Simulation summary

hexagonal K3ZrIr2O9 (P6_3/mmc) by r2SCAN (remark: may be too low, without LO-TO splitting) → upper limit of the phonon spectrum 861 1/cm
rhombohedral GeP3 (R-3m) by r2SCAN+rVV10 → upper limit of the phonon spectrum 435 1/cm, average phonon frequency 248 1/cm, equivalent Debye temperature for the first phonon frequency moment 476 K, width of the widest forbidden frequency range between phonon bands 50 1/cm, zero-point energy (ZPE) 46.1 meV per atom, heat capacity per unit mass at constant volume and 298 K 0.526 J/g·K
PdGeSe3 (C2/m) by r2SCAN+rVV10 → upper limit of the phonon spectrum 312 1/cm, average phonon frequency 163 1/cm, equivalent Debye temperature for the first phonon frequency moment 314 K, width of the widest forbidden frequency range between phonon bands 11 1/cm, zero-point energy (ZPE) 30.4 meV per atom, heat capacity per unit mass at constant volume and 298 K 0.281 J/g·K
wurtz-stannite Li2CdGeO4 by r2SCAN → upper limit of the phonon spectrum 802 1/cm, highest long-wavelength LO phonon frequency ωLO 802 1/cm, average phonon frequency 385 1/cm, equivalent Debye temperature for the first phonon frequency moment 738 K, width of the widest forbidden frequency range between phonon bands 99 1/cm, zero-point energy (ZPE) 71.5 meV per atom
K2NaAlH6 (Fm-3m) by r2SCAN → upper limit of the phonon spectrum 1586 1/cm, average phonon frequency 629 1/cm, equivalent Debye temperature for the first phonon frequency moment 1207 K, width of the widest forbidden frequency range between phonon bands 249 1/cm, zero-point energy (ZPE) 117.0 meV per atom, heat capacity per unit mass at constant volume and 298 K 1.03 J/g·K
trigonal GaSiS3 (P-31m) by r2SCAN+rVV10 → upper limit of the phonon spectrum 596 1/cm, average phonon frequency 261 1/cm, equivalent Debye temperature for the first phonon frequency moment 500 K, width of the widest forbidden frequency range between phonon bands 96 1/cm, zero-point energy (ZPE) 48.5 meV per atom, heat capacity per unit mass at constant volume and 298 K 0.551 J/g·K
Rb3KTl2Cl6 (C2/m) by r2SCAN+rVV10 → upper limit of the phonon spectrum 186 1/cm, highest long-wavelength LO phonon frequency ωLO 186 1/cm, average phonon frequency 93 1/cm, equivalent Debye temperature for the first phonon frequency moment 179 K, width of the widest forbidden frequency range between phonon bands 0 1/cm, zero-point energy (ZPE) 17.3 meV per atom
tetragonal SrZnBi2 (I4/mmm) by r2SCAN+rVV10 (remark: has imaginary modes; may be too low, without LO-TO splitting) → upper limit of the phonon spectrum 166 1/cm
monoclinic Mn(C4H4N2)2(SeCN)2 (C2/m) by r2SCAN+rVV10 → upper limit of the phonon spectrum 3194 1/cm, average phonon frequency 961 1/cm, equivalent Debye temperature for the first phonon frequency moment 1843 K, width of the widest forbidden frequency range between phonon bands 1075 1/cm, zero-point energy (ZPE) 178.7 meV per atom, heat capacity per unit mass at constant volume and 298 K 0.725 J/g·K
tetragonal ordered Ga0.5Al0.5P (P-4m2) by r2SCAN → upper limit of the phonon spectrum 478 1/cm, highest long-wavelength LO phonon frequency ωLO 477 1/cm, average phonon frequency 280 1/cm, equivalent Debye temperature for the first phonon frequency moment 537 K, width of the widest forbidden frequency range between phonon bands 21 1/cm, zero-point energy (ZPE) 52.1 meV per atom
columbite-type MgNb2O6 by r2SCAN → upper limit of the phonon spectrum 911 1/cm, average phonon frequency 392 1/cm, equivalent Debye temperature for the first phonon frequency moment 752 K, width of the widest forbidden frequency range between phonon bands 0 1/cm, zero-point energy (ZPE) 72.9 meV per atom, heat capacity per unit mass at constant volume and 298 K 0.540 J/g·K
trigonal Sr2Zn2O2SeS (P3m1) by r2SCAN → upper limit of the phonon spectrum 611 1/cm, highest long-wavelength LO phonon frequency ωLO 611 1/cm, average phonon frequency 215 1/cm, equivalent Debye temperature for the first phonon frequency moment 412 K, width of the widest forbidden frequency range between phonon bands 112 1/cm, zero-point energy (ZPE) 39.9 meV per atom
SrAl2Si2O8 (C2/c) by r2SCAN → upper limit of the phonon spectrum 1139 1/cm, highest long-wavelength LO phonon frequency ωLO 1139 1/cm, average phonon frequency 490 1/cm, equivalent Debye temperature for the first phonon frequency moment 940 K, width of the widest forbidden frequency range between phonon bands 155 1/cm, zero-point energy (ZPE) 91.2 meV per atom
orthorhombic Ag2HgSI2 (Cmc2_1) by r2SCAN+rVV10 → upper limit of the phonon spectrum 355 1/cm, highest long-wavelength LO phonon frequency ωLO 355 1/cm, average phonon frequency 104 1/cm, equivalent Debye temperature for the first phonon frequency moment 200 K, width of the widest forbidden frequency range between phonon bands 93 1/cm, zero-point energy (ZPE) 19.3 meV per atom
monoclinic SrTiRuO6 (P2) by r2SCAN (remark: has imaginary modes; may be too low, without LO-TO splitting) → upper limit of the phonon spectrum 733 1/cm
hexagonal Li8SiO6 (P6_3cm) by r2SCAN → upper limit of the phonon spectrum 991 1/cm, highest long-wavelength LO phonon frequency ωLO 991 1/cm, average phonon frequency 460 1/cm, equivalent Debye temperature for the first phonon frequency moment 883 K, width of the widest forbidden frequency range between phonon bands 110 1/cm, zero-point energy (ZPE) 85.6 meV per atom
wurtz-stannite Cu2CdSiS4 by r2SCAN → upper limit of the phonon spectrum 537 1/cm, highest long-wavelength LO phonon frequency ωLO 537 1/cm, average phonon frequency 227 1/cm, equivalent Debye temperature for the first phonon frequency moment 435 K, width of the widest forbidden frequency range between phonon bands 101 1/cm, zero-point energy (ZPE) 42.2 meV per atom
orthorhombic CaCuO2 (Cmmm) by r2SCAN → upper limit of the phonon spectrum 600 1/cm, highest long-wavelength LO phonon frequency ωLO 594 1/cm, average phonon frequency 297 1/cm, equivalent Debye temperature for the first phonon frequency moment 570 K, width of the widest forbidden frequency range between phonon bands 0 1/cm, zero-point energy (ZPE) 55.3 meV per atom
tetragonal Y2CuZnAs2O2 (P-4m2) by r2SCAN → upper limit of the phonon spectrum 603 1/cm, average phonon frequency 221 1/cm, equivalent Debye temperature for the first phonon frequency moment 423 K, width of the widest forbidden frequency range between phonon bands 68 1/cm, zero-point energy (ZPE) 41.0 meV per atom, heat capacity per unit mass at constant volume and 298 K 0.362 J/g·K
orthorhombic PtGeSe (Pca2_1) by r2SCAN → upper limit of the phonon spectrum 276 1/cm, highest long-wavelength LO phonon frequency ωLO 276 1/cm, average phonon frequency 177 1/cm, equivalent Debye temperature for the first phonon frequency moment 340 K, width of the widest forbidden frequency range between phonon bands 7 1/cm, zero-point energy (ZPE) 33.0 meV per atom
calcite CaCO3 by r2SCAN → upper limit of the phonon spectrum 1560 1/cm, highest long-wavelength LO phonon frequency ωLO 1560 1/cm, average phonon frequency 543 1/cm, equivalent Debye temperature for the first phonon frequency moment 1042 K, width of the widest forbidden frequency range between phonon bands 315 1/cm, zero-point energy (ZPE) 101.0 meV per atom [measured: Debye temperature = 494.5 K (calcite, single crystal, 298 K, from elastic constants, Hill average from single-crystal elastic constants, ultrasonic pulse)]
Cu2InGaTe4 (I-4) by r2SCAN+rVV10 → upper limit of the phonon spectrum 208 1/cm, highest long-wavelength LO phonon frequency ωLO 207 1/cm, average phonon frequency 125 1/cm, equivalent Debye temperature for the first phonon frequency moment 240 K, width of the widest forbidden frequency range between phonon bands 0 1/cm, zero-point energy (ZPE) 23.3 meV per atom
trigonal CdPtCl6 (P-31c) by r2SCAN+rVV10 → upper limit of the phonon spectrum 339 1/cm, average phonon frequency 185 1/cm, equivalent Debye temperature for the first phonon frequency moment 354 K, width of the widest forbidden frequency range between phonon bands 54 1/cm, zero-point energy (ZPE) 34.4 meV per atom, heat capacity per unit mass at constant volume and 298 K 0.353 J/g·K
tetragonal ordered Hf0.5Ti0.5SiO4 (I-4m2) by r2SCAN → upper limit of the phonon spectrum 1138 1/cm, highest long-wavelength LO phonon frequency ωLO 1129 1/cm, average phonon frequency 477 1/cm, equivalent Debye temperature for the first phonon frequency moment 915 K, width of the widest forbidden frequency range between phonon bands 178 1/cm, zero-point energy (ZPE) 88.7 meV per atom
CoMnSeO6 (C2/c) by r2SCAN+U (remark: may be too low, without LO-TO splitting) → upper limit of the phonon spectrum 728 1/cm
tetragonal RbPrTe4 (P4/nbm) by r2SCAN+rVV10 → upper limit of the phonon spectrum 180 1/cm, average phonon frequency 92 1/cm, equivalent Debye temperature for the first phonon frequency moment 176 K, width of the widest forbidden frequency range between phonon bands 24 1/cm, zero-point energy (ZPE) 17.1 meV per atom, heat capacity per unit mass at constant volume and 298 K 0.199 J/g·K
orthorhombic AlPSe4 (I222) by r2SCAN+rVV10 → upper limit of the phonon spectrum 493 1/cm, highest long-wavelength LO phonon frequency ωLO 473 1/cm, average phonon frequency 205 1/cm, equivalent Debye temperature for the first phonon frequency moment 393 K, width of the widest forbidden frequency range between phonon bands 62 1/cm, zero-point energy (ZPE) 38.1 meV per atom
monoclinic BiP4O12 (C2/c) by r2SCAN (remark: may be too low, without LO-TO splitting) → upper limit of the phonon spectrum 1194 1/cm
monoclinic KZn4(BO3)3 (P2/c) by r2SCAN → upper limit of the phonon spectrum 1451 1/cm, highest long-wavelength LO phonon frequency ωLO 1451 1/cm, average phonon frequency 471 1/cm, equivalent Debye temperature for the first phonon frequency moment 905 K, width of the widest forbidden frequency range between phonon bands 187 1/cm, zero-point energy (ZPE) 87.7 meV per atom
ScP2S6 (R3) by r2SCAN+rVV10 → upper limit of the phonon spectrum 584 1/cm, average phonon frequency 256 1/cm, equivalent Debye temperature for the first phonon frequency moment 491 K, width of the widest forbidden frequency range between phonon bands 116 1/cm, zero-point energy (ZPE) 47.6 meV per atom, heat capacity per unit mass at constant volume and 298 K 0.643 J/g·K
rhombohedral Ba4Ir3TaO12 (R-3m) by r2SCAN → upper limit of the phonon spectrum 825 1/cm, average phonon frequency 313 1/cm, equivalent Debye temperature for the first phonon frequency moment 600 K, width of the widest forbidden frequency range between phonon bands 82 1/cm, zero-point energy (ZPE) 58.1 meV per atom, heat capacity per unit mass at constant volume and 298 K 0.267 J/g·K
orthorhombic Ba3Sr4O7 (Immm) by r2SCAN → upper limit of the phonon spectrum 451 1/cm, highest long-wavelength LO phonon frequency ωLO 451 1/cm, average phonon frequency 190 1/cm, equivalent Debye temperature for the first phonon frequency moment 365 K, width of the widest forbidden frequency range between phonon bands 0 1/cm, zero-point energy (ZPE) 35.4 meV per atom